Q: What does r²SCAN give for KNaP3 (space group Fmmm)?
A: The potassium 3p occupation number per atom is 6.0, the K 3p-band center vs. VBM (occupied states) is -14.86 eV, the phosphorus 3p occupation number per atom is 3.8 and the P 3p-band center vs. VBM (occupied states) is -3.58 eV.

Task: estimate the r²SCAN result for the scandium hafnium selenide ScHfSe₃ (space group C2/m).
Answer: scandium 3d occupation number per atom 1.8, hafnium 5d occupation number per atom 2.8, selenium 4p occupation number per atom 4.6 and mean energy of the filled selenium 4p states measured from the Fermi level -4.20 eV

Q: What does r²SCAN give for the lithium chromium protactinium oxide LiCr₂PaO₈ (space group I4̄m2)?
A: The oxygen 2p occupation number per atom is 4.7 and the O 2p-band center vs. VBM (occupied states) is -4.09 eV.

Q: What does r²SCAN give for intermetallic Sc₂MgAu₄In (space group R3̄m)?
A: The indium 5p occupation number per atom is 2.8 and the mean energy of the filled indium 5p states measured from the Fermi level is -3.32 eV.

Task: estimate the r2SCAN+rVV10 result for SrPo (space group Fm-3m).
Answer: polonium 6p occupation number per atom 5.4 and Po 6p-band center vs. VBM (occupied states) -1.38 eV

Q: What does r²SCAN give for the titanium tungsten germanide Ti₂WGe₂ (space group P4/mbm)?
A: The germanium 4p occupation number per atom is 3.0 and the mean energy of the filled germanium 4p states measured from the Fermi level is -4.02 eV.

Q: What does r²SCAN give for intermetallic LaGa₂Al₆ (space group P4/mmm)?
A: The lanthanum 5d occupation number per atom is 2.2, the mean energy of the filled lanthanum 5d states measured from the Fermi level is -2.42 eV, the lanthanum 4f occupation number per atom is 0.2, the mean energy of the filled lanthanum 4f states measured from the Fermi level is -1.57 eV, the gallium 4s occupation number per atom is 1.0 and the mean energy of the filled gallium 4s states measured from the Fermi level is -6.83 eV.

Q: What does r²SCAN give for the cobalt palladium germanide CoPdGe₄ (space group R3̄m)?
A: The cobalt 3d occupation number per atom is 8.0, the mean energy of the filled cobalt 3d states measured from the Fermi level is -1.96 eV, the palladium 4d occupation number per atom is 9.2, the mean energy of the filled palladium 4d states measured from the Fermi level is -4.08 eV, the germanium 4s occupation number per atom is 1.5 and the mean energy of the filled germanium 4s states measured from the Fermi level is -8.79 eV.

Task: estimate the r²SCAN result for YbPdSn (space group P-62m).
Answer: tin 5s occupation number per atom 1.2, mean energy of the filled tin 5s states measured from the Fermi level -7.68 eV, tin 5p occupation number per atom 2.7 and mean energy of the filled tin 5p states measured from the Fermi level -2.77 eV

Task: estimate the r²SCAN result for intermetallic Y₅Co₂Au₂ (space group P1̄).
Answer: yttrium 4d occupation number per atom 2.1, mean energy of the filled yttrium 4d states measured from the Fermi level -1.83 eV, cobalt 3d occupation number per atom 7.9, mean energy of the filled cobalt 3d states measured from the Fermi level -1.84 eV, gold 5d occupation number per atom 9.6 and mean energy of the filled gold 5d states measured from the Fermi level -5.10 eV

Task: estimate the r2SCAN+U result for Cu1 O14 S2 Te2 Tm2 (space group P1̄).
Answer: thulium 5d occupation number per atom 1.1, Tm 5d-band center vs. VBM (occupied states) -3.70 eV, copper 3d occupation number per atom 9.2, Cu 3d-band center vs. VBM (occupied states) -2.91 eV, tellurium 5s occupation number per atom 1.4 and Te 5s-band center vs. VBM (occupied states) -7.83 eV

Q: What does r²SCAN give for the tantalum palladium nitride Ta₃PdN (space group Cmcm)?
A: The tantalum 5d occupation number per atom is 3.8, the mean energy of the filled tantalum 5d states measured from the Fermi level is -2.83 eV, the palladium 4d occupation number per atom is 9.1, the mean energy of the filled palladium 4d states measured from the Fermi level is -4.09 eV, the nitrogen 2p occupation number per atom is 4.0 and the mean energy of the filled nitrogen 2p states measured from the Fermi level is -6.82 eV.

Q: What does r2SCAN+rVV10 give for the francium strontium arsenide FrSrAs (space group P4/nmm)?
A: The arsenic 4s occupation number per atom is 1.8, the As 4s-band center vs. VBM (occupied states) is -8.72 eV, the arsenic 4p occupation number per atom is 4.9 and the As 4p-band center vs. VBM (occupied states) is -0.60 eV.

Q: What does r²SCAN give for Sc2Rh2Ga (space group Immm)?
A: The scandium 3d occupation number per atom is 1.7, the mean energy of the filled scandium 3d states measured from the Fermi level is -2.34 eV, the rhodium 4d occupation number per atom is 8.4, the mean energy of the filled rhodium 4d states measured from the Fermi level is -2.77 eV, the gallium 4s occupation number per atom is 1.2 and the mean energy of the filled gallium 4s states measured from the Fermi level is -7.10 eV.

Task: estimate the r2SCAN+U result for F6 Ge1 Ni1 (space group P3̄1c).
Answer: nickel 3d occupation number per atom 8.1, Ni 3d-band center vs. VBM (occupied states) -1.35 eV, germanium 4s occupation number per atom 0.5, Ge 4s-band center vs. VBM (occupied states) -7.75 eV, germanium 4p occupation number per atom 0.7 and Ge 4p-band center vs. VBM (occupied states) -4.87 eV

Q: What does r2SCAN+U+rVV10 give for the cesium lead manganese chloride CsPbMn₂Cl₈ (space group P3̄)?
A: The cesium 5p occupation number per atom is 6.0, the Cs 5p-band center vs. VBM (occupied states) is -6.36 eV, the lead 6s occupation number per atom is 1.8, the Pb 6s-band center vs. VBM (occupied states) is -6.50 eV, the lead 6p occupation number per atom is 1.4 and the manganese 3d occupation number per atom is 5.2.

Task: estimate the r²SCAN result for SrSn4 (space group Imma).
Answer: tin 5s occupation number per atom 1.6, mean energy of the filled tin 5s states measured from the Fermi level -6.90 eV, tin 5p occupation number per atom 2.6 and mean energy of the filled tin 5p states measured from the Fermi level -2.82 eV

Task: estimate the r2SCAN+rVV10 result for the thallium neodymium dysprosium sulfide Tl₃Nd₂DyS₆ (space group C2/m).
Answer: thallium 6s occupation number per atom 1.9, Tl 6s-band center vs. VBM (occupied states) -4.52 eV, thallium 6p occupation number per atom 0.9, neodymium 5d occupation number per atom 1.8, dysprosium 5d occupation number per atom 1.8 and sulfur 3p occupation number per atom 4.7

Q: What does r²SCAN give for intermetallic MnPt₁₄Ga (space group Amm2)?
A: The manganese 3d occupation number per atom is 5.5, the mean energy of the filled manganese 3d states measured from the Fermi level is -2.94 eV, the platinum 5d occupation number per atom is 8.9, the mean energy of the filled platinum 5d states measured from the Fermi level is -3.36 eV, the gallium 4s occupation number per atom is 1.2 and the mean energy of the filled gallium 4s states measured from the Fermi level is -7.55 eV.

Task: estimate the r²SCAN result for K1 O2 Pa1 Se1 (space group P4mm).
Answer: potassium 3p occupation number per atom 6.0, K 3p-band center vs. VBM (occupied states) -12.44 eV, protactinium 6d occupation number per atom 1.8, Pa 6d-band center vs. VBM (occupied states) -3.55 eV, protactinium 5f occupation number per atom 1.5 and Pa 5f-band center vs. VBM (occupied states) -2.51 eV

Q: What does r²SCAN give for LiMgGaF6 (space group P42nm)?
A: The gallium 4s occupation number per atom is 0.4, the Ga 4s-band center vs. VBM (occupied states) is -5.00 eV, the gallium 4p occupation number per atom is 0.6, the Ga 4p-band center vs. VBM (occupied states) is -3.06 eV, the fluorine 2p occupation number per atom is 5.7 and the F 2p-band center vs. VBM (occupied states) is -1.60 eV.

Task: estimate the r2SCAN+rVV10 result for the rubidium potassium tin sulfide RbKSnS₃ (space group P1̄).
Answer: tin 5p occupation number per atom 2.0, sulfur 3p occupation number per atom 4.9 and S 3p-band center vs. VBM (occupied states) -1.20 eV

Task: estimate the r²SCAN result for Sr2PdAg3In4 (space group P-4m2).
Answer: indium 5p occupation number per atom 2.5 and mean energy of the filled indium 5p states measured from the Fermi level -2.28 eV

Q: What does r2SCAN+rVV10 give for the potassium strontium cerium selenide K₂SrCeSe₄ (space group P2/m)?
A: The potassium 3p occupation number per atom is 6.0, the K 3p-band center vs. VBM (occupied states) is -12.96 eV, the cerium 5d occupation number per atom is 2.1, the cerium 4f occupation number per atom is 1.0, the Ce 4f-band center vs. VBM (occupied states) is -0.66 eV and the selenium 4p occupation number per atom is 4.9.

Task: estimate the r²SCAN result for the calcium iridium silicide Ca₃Ir₄Si₄ (space group Immm).
Answer: iridium 5d occupation number per atom 8.3, mean energy of the filled iridium 5d states measured from the Fermi level -2.96 eV, silicon 3p occupation number per atom 3.0 and mean energy of the filled silicon 3p states measured from the Fermi level -3.68 eV

Task: estimate the r²SCAN result for intermetallic Sc₃Hf₄Zr (space group Pmm2).
Answer: scandium 3d occupation number per atom 1.9, mean energy of the filled scandium 3d states measured from the Fermi level -1.05 eV, hafnium 5d occupation number per atom 3.0, mean energy of the filled hafnium 5d states measured from the Fermi level -1.27 eV, zirconium 4d occupation number per atom 3.3 and mean energy of the filled zirconium 4d states measured from the Fermi level -1.31 eV

Task: estimate the r2SCAN+rVV10 result for the yttrium indium tin chloride YInSn₂Cl₈ (space group P1̄).
Answer: yttrium 4d occupation number per atom 1.6, indium 5s occupation number per atom 1.9, In 5s-band center vs. VBM (occupied states) -1.85 eV, indium 5p occupation number per atom 0.7, tin 5s occupation number per atom 1.9 and Sn 5s-band center vs. VBM (occupied states) -4.69 eV

Q: What does r²SCAN give for MgAu11 (space group Cmmm)?
A: The gold 5d occupation number per atom is 9.8 and the mean energy of the filled gold 5d states measured from the Fermi level is -4.42 eV.

Q: What does r²SCAN give for intermetallic CdIn₅Ga₄ (space group P4/mmm)?
A: The cadmium 4d occupation number per atom is 10, the mean energy of the filled cadmium 4d states measured from the Fermi level is -9.28 eV, the indium 5s occupation number per atom is 1.2, the mean energy of the filled indium 5s states measured from the Fermi level is -4.69 eV, the indium 5p occupation number per atom is 1.8 and the mean energy of the filled indium 5p states measured from the Fermi level is -3.94 eV.

Task: estimate the r²SCAN result for YScS (space group Pmmn).
Answer: yttrium 4d occupation number per atom 2.1, mean energy of the filled yttrium 4d states measured from the Fermi level -1.65 eV, scandium 3d occupation number per atom 1.9, mean energy of the filled scandium 3d states measured from the Fermi level -2.48 eV, sulfur 3p occupation number per atom 4.6 and mean energy of the filled sulfur 3p states measured from the Fermi level -5.49 eV

Q: What does r²SCAN give for the iron iridium aluminum silicide Fe₄Ir₂AlSi (space group P4̄m2)?
A: The silicon 3p occupation number per atom is 3.1 and the mean energy of the filled silicon 3p states measured from the Fermi level is -5.06 eV.

Task: estimate the r²SCAN result for the barium holmium zinc oxide Ba₅Ho₈Zn₄O₂₁ (space group I4/m).
Answer: barium 5p occupation number per atom 5.9, Ba 5p-band center vs. VBM (occupied states) -11.10 eV, holmium 5d occupation number per atom 1.3, Ho 5d-band center vs. VBM (occupied states) -2.75 eV, zinc 3d occupation number per atom 9.9 and Zn 3d-band center vs. VBM (occupied states) -4.92 eV